Simulation summary

Crystal, Symmetry, Case, Functional, Remark, Result
SnInAu, P4_2/mmc, -, r2SCAN, -, bulk modulus B 72 GPa
NbTlOBr4, C2, -, rev-vdW-DF2, -, calculated direct band gap 1.306 eV
Y6TeO12, R-3, Sb incorporated on the Te sublattice (Sb(Te)), r²SCAN with HSE06 band edges, further charges may be stable, free-to-bound emission linewidth at room temperature (electron capture in charge state 0) 0.68 eV
TiSc4N5, I4/m, -, r2SCAN, -, E_f -2.1 eV per atom
SrAl2O4, C2, -, r2SCAN, -, largest component of the Pockels tensor 1.92 pm/V; maximum n³r 8.67 pm/V; maximum electro-optic figure of merit n³r/ε (ε along the field) 0.95 pm/V
Pt3Ba8As, R-3m, -, r²SCAN+rVV10, -, "single-layer thickness (outermost atoms, center to center) 3.33 Å; lattice strain on going from bulk to free-standing monolayer 0.6 %; centre-to-centre layer separation in the crystal 7.50 Å; distance of closest approach between atoms of different layers 4.93 Å"
Bi2RuO6, C2/m, -, r2SCAN, -, T_ord (mean field) 555 K; TCW -401 K; magnon band width 277 meV; maximum spin-wave velocity 160 km s⁻¹
ZnCd2STe2, Imm2, -, HSE06, -, calculated band gap 1.4 eV
TiBaKF6, C2/c, -, HSE06, -, calculated band gap 3.3 eV
Se2S, C2, "wavelength: 405, thickness: 500, diameter: 20, bias: 1.2, gap: HSE06, bands: semilocal", "a photodiode's simulation (drift-diffusion, with HSE06's gap and AMSET on r²SCAN's bands)", -, photodiode f_3dB 27.18 GHz; quantum efficiency η at λ = 405 nm 100 %; bandwidth × quantum efficiency 27.15 GHz; saturation photocurrent density 3334.3 A/cm²
Al8Fe9Sc2, R-3m, -, r2SCAN, -, modulus of rigidity 90.9 GPa; elastic modulus 219 GPa; Poisson ratio 0.20; calculated density 5.04 g cm⁻³; bulk modulus (K) 122 GPa; universal anisotropy index A^U 0.49
PtCo5S8, F-43m, at a temperature of 600 K, r2SCAN, "metallic, and in good metals electrons carry most of the heat; the lattice part leaves out scattering by electrons, so may be too high", κph 5.0 W m-1 K-1; monoisotopic lattice thermal conductivity 5.0 W m-1 K-1; lattice thermal conductivity at a grain size of 100 nm 3.3 W m-1 K-1; phonon thermal diffusivity Dph 1.9 mm²/s; CV/V 2.64 MJ/(m³ K); heat-capacity-weighted anharmonic linewidth (% of frequency) 1.5
Ag2Ca2Ba, P2_1/m, -, r2SCAN, "metallic, and in good metals electrons carry most of the heat", "bulk-to-shear modulus ratio 2.98; longitudinal speed of sound 2.96 km s⁻¹; vt 1.42 km s⁻¹; mean sound velocity vm 1.60 km s⁻¹; Debye characteristic temperature 147 K; κL,min 0.31 W m-1 K-1"
Pt2Cu4Al9, R3, "neutral Al vacancy (site 4 of 5), 30-atom cell", r2SCAN, -, average DOS within approximately ±0.4 eV of the Fermi level 0.195 states/eV per atom
γ-Y2Si2O7, P21/c, Cr on Y's site, r²SCAN with HSE06 band edges, -, charge-state transition level (+/2+) referenced to the VBM 0.55 eV; charge-state transition level (+/2+) under the CBM 6.17 eV; charge-state transition level (0/+) referenced to the VBM 1.42 eV; charge-state transition level (0/+) under the CBM 5.30 eV; charge-state transition level (-/0) referenced to the VBM 4.55 eV; charge-state transition level (-/0) under the CBM 2.17 eV
Sr3La2N4, C2/m, -, r2SCAN, -, distance between the nearest lanthanum and nitrogen atoms 2.38 Å; distance between the nearest strontium and nitrogen atoms 2.61 Å
As2SO6, P21212, holes, HSE06 + SOC, -, 300 K Seebeck coefficient when doped to 1e+18 carriers per cubic centimeter 562 uV/K; 300 K Seebeck coefficient when doped to 1e+19 carriers per cubic centimeter 364 uV/K; 300 K Seebeck coefficient when doped to 1e+20 carriers per cubic centimeter 177 uV/K; 300 K Seebeck coefficient when doped to 1e+21 carriers per cubic centimeter 59 uV/K
Mo4UAl3O20, P1, -, r²SCAN+U, -, E_f -2.4 eV per atom
Al2In4Sr3, C2/m, -, r2SCAN, -, mean Bader atomic volume of strontium 21.4 Å^3; mean Bader atomic volume of indium 37.5 Å^3; mean Bader atomic volume of aluminum 24.0 Å^3
C14H10CoN8O2, C2/m, -, r²SCAN+rVV10, -, mean Co spin moment together with the spin it induces in its surroundings 3 μ_B
SrAgAl2, Cmcm, -, r2SCAN, -, "ħω_p (intraband, unscreened) 4.55 eV; lowest principal unscreened plasma frequency 3.92 eV; lowest volume plasmon energy Ep 11.07 eV; solar-weighted absorptance of an optically thick sample 42 %; VLT (10 nm film) 27 %; spectral extent of optical hyperbolicity 0.00 eV"
PdBa2, Pnma, -, r2SCAN, -, interband contribution to ε2 at 3 eV 10; interband contribution to ε2 at 5 eV 3.6
t-selenium, -, small electron polaron, r²SCAN+rVV10, no self-trapped carrier was found, energy gain of the trapped state over the delocalized state 0.00 eV
Pt2Se3, C2/m, -, r2SCAN, -, bulk modulus B 61 GPa